| crystal | space group | functional | result |
|---|---|---|---|
| tetragonal RuNb | - | PET-OMat-S (machine-learned potential) | unit cell volume (2 atoms) 32.21 Å³ |
| Hg5SSe4 | R3m | Stillinger-Weber (force field) | unit cell volume (hexagonal axes, 30 atoms) 824.9 Å³ |
| PtSn3S8 | P2/m | HSE06+D3 | unit cell volume 250.2 Å³; number of atoms in the cell 12; volume per atom 20.85 Å³ |
| Al4NiAgRu2 | P4mm | PET-OMat-S (machine-learned potential) | unit cell volume (8 atoms) 111.7 Å³ |
| ZnNiLa2 | Amm2 | HSE06 | unit cell volume (8 atoms) 209.5 Å³ |
| TaScGe4 | F222 | SevenNet-l3i5 (machine-learned potential) | unit cell volume (24 atoms) 418.4 Å³ |
| Cu7Ge | P-6m2 | r2SCAN | unit cell volume (8 atoms) 94.48 Å³; volume per atom 11.81 Å³ |
| OsBaGeO6 | P312 | PET-MAD-S 1.6 (machine-learned potential) | unit cell volume (Z = 1) 131.2 Å³; volume per atom 14.58 Å³ |
| NiAgZnBi2 | P1 | r2SCAN+rVV10 | unit cell volume 1639 Å³; number of formula units Z 15 |
| ZnPt3Ca2 | R-3m | optB86b-vdW | unit cell volume (hexagonal axes, 18 atoms) 331.2 Å³ |
| Ge3Te5 | R-3m | r2SCAN+rVV10 | unit cell volume (hexagonal axes) 647.0 Å³; number of formula units Z 3 |
| Al5InMn4 | P4/nmm | r2SCAN | unit cell volume (20 atoms) 315.2 Å³; volume per atom 15.76 Å³ |
| Hf5P2Te4 | R-3m | r2SCAN+rVV10 | unit cell volume (hexagonal axes, Z = 3) 754.4 Å³; volume per atom 22.86 Å³ |
| Ti3HfO8 | R-3m | MACE-MPA-0 (machine-learned potential) | unit cell volume (hexagonal axes) 351.9 Å³; number of formula units Z 3; volume per atom 9.775 Å³ |
| MnCo | Pm-3m | r2SCAN | unit cell volume 22.93 Å³; number of formula units Z 1 |
| CsKMg2Sb2 | P4mm | PET-OMat-S+D3(BJ) (machine-learned potential) | unit cell volume 200.8 Å³; number of formula units Z 1 |